Compound & Symmetry & Theory & Result \\
\hline
tetragonal Ti$_{2}$Ta$_{5}$Mo & I4/mmm, tetragonal & optB88-vdW & conventional cell volume 278.4 Å³; number of atoms in the cell 16 \\
VCo & Pm-3m & DFT (LDA) & conventional cell volume 22.62 Å³; number of atoms in the cell 2; volume per atom 11.31 Å³ \\